With HSE06, we obtain for the Sr(Hf)–Al(Hf) center in orthorhombic hafnium(IV) oxide (HfO₂) (Pca2₁, orthorhombic) (remark: the host may rearrange around Al_Hf–Sr_Hf(0)) a metastable (+/0) CTL above the VBM of 0.44 eV and a metastable (+/0) CTL below the CBM of 5.64 eV. With HSE06, we obtain for the As(Te)–As(Te) center in cubic cadmium(II) telluride (remark: the host may rearrange around As_Te–As_Te(0); a lower state of As_Te–As_Te(+1) may be missing) a metastable (+/0) CTL above the VBM of 0.59 eV and a metastable (+/0) CTL below the CBM of 0.92 eV.